At the r2SCAN+rVV10 level, the Ba-Ni-Rh compound Ba2Ni2Rh (space group R-3m) shows a volume-normalized absorption cross section of a small nanosphere in water (400–700 nm) of 21 μm²/μm³ and a volume-normalized absorption cross section of a small nanosphere in water (700–1350 nm) of 6.1 μm²/μm³.
At the r²SCAN level, ordered Hf2In0.5Al0.5C (space group P-6m2) shows a B0 of 142 GPa.
According to r²SCAN, titanium niobium carbide (TiNb5C5) (space group C2/m) has a Ti 3d orbital occupancy per atom of 2.7, a centre of gravity of the occupied Ti 3d states with respect to the Fermi energy of -3.69 eV, a Nb 4d orbital occupancy per atom of 4.0, a C 2p orbital occupancy per atom of 3.3 and a centre of gravity of the occupied C 2p states with respect to the Fermi energy of -4.22 eV.
According to r2SCAN with spin–orbit coupling, conduction-band electrons in Ag2CdGeO4 (space group I-4) (remark: The undoped crystal's own electrons and holes change the coefficient by 10 μV/K or more up to 10¹⁹ per cm³ at 300 K, up to 10²⁰ at 600 K and up to 10²⁰ at 900 K, and the second set's often at heavier doping and lower temperature too. Those values hang on the overlap, and on giving electrons and holes the same relaxation time. r2SCAN can close a real gap. HSE06 gives these bands a gap of 0.83 eV) has a Seebeck coefficient α for a doping density of 1e+18/cm³ at 600 K of -41 μV/K, a Seebeck coefficient α for a doping density of 1e+19/cm³ at 600 K of -46 μV/K and a Seebeck coefficient α for a doping density of 1e+20/cm³ at 600 K of -66 μV/K.
According to r²SCAN, the Mg-Rh-Bi compound Mg4Rh2Bi5 (space group P2/m) has a Vzz(Rh) of -2.03 ×10²¹ V/m² and a ηQ(Rh) of 0.95.
According to BEEF-vdW, yttrium indium selenide (YInSe2) (space group R3m) has a harmonic mean of the directional hole effective masses of 0.271 m_0.
At the HSE06 level, Ti on Ta's site in amorphous Ta2O5 (remark: this method failed its lab check; a learned potential made the glass) shows a standard deviation of the thermodynamic transition level ε(0/-1) with respect to the VBM, over sites of 0.15 eV and a standard deviation of the thermodynamic transition level ε(-1/-2) with respect to the VBM, over sites of 0.31 eV.
According to r²SCAN, CuGa2S4 (space group P-42m) has a 3d-projected local density of states at the Fermi level per eV per copper atom of 0.94, a 4s-projected local density of states at the Fermi level per eV per gallium atom of 0.005, a 4p-projected local density of states at the Fermi level per eV per gallium atom of 0.020 and a 3p-projected local density of states at the Fermi level per eV per sulfur atom of 0.54.
According to HSE06, chalcopyrite MgGeSb2 has a calculated energy band gap of 0.93 eV.
At the r²SCAN level, the Ca-Ni-Ga compound Ca3Ni3Ga8 (space group Immm) shows a shortest Ni–Ga distance of 2.42 angstrom and a shortest Ca–Ga distance of 3.01 angstrom.
According to r²SCAN, the (112) surface of Mn4Fe3Al (space group Pmmm) has a work function Φ of 4.64 eV.
According to r2SCAN+rVV10 with HSE06 band edges, a F dopant on an O site (F_{O}) in C3H12NNaO8P2 (space group P-1) (Wyckoff 2i, x = 0.36, y = 0.3, z = 0.97, at equilibrium with the decomposition phases) has a formation energy (EF = Eg/2) of 0.92 eV.
At the M06-HF level, RbInI4O12 (space group C2) ((001)-plane biaxial strain: +0.5%) shows a calculated energy band gap of 11.09 eV.
According to GGA-PBEsol, the Ti-In compound Ti4In3 (space group P6/mmm) has a B0 of 108 GPa.
According to r²SCAN, the (100) face of copper tin iridium sulfide (CuSnIrS4) (space group Imma) (terminated by half a layer of Sn over S) has a surface relaxation Δz of the outer Sn atoms (relative to the slab center, outward positive) of 0.28 angstrom.
According to Boltzmann equation in PET-MAD, on a structure that the potential relaxed and DFT didn't, Ba6PbO8 (space group Fm-3m) (temperature: 300) has a MLIP-BTE ⟨κ_lat⟩ at 300 K of 1.51 W m⁻¹ K⁻¹, a lattice contribution to the thermal conductivity at 300 K, maximum over all directions (Boltzmann transport, machine-learnt potential) of 1.51 W m⁻¹ K⁻¹, a LTC in the most thermally resistive direction at 300 K from the phonon Boltzmann equation with MLIP force constants of 1.51 W m⁻¹ K⁻¹, an anisotropy factor κ_lat(max)/κ_lat(min) at T = 300 K from the BTE with MLIP force constants of 1.00, an average lattice thermal conductivity without isotope scattering at 300 K from the Boltzmann transport equation with a machine-learned interatomic potential of 1.52 W m⁻¹ K⁻¹ and a phonon ⟨Γ/ω⟩ at 300 K (MLIP, BTE) of 7.82 %.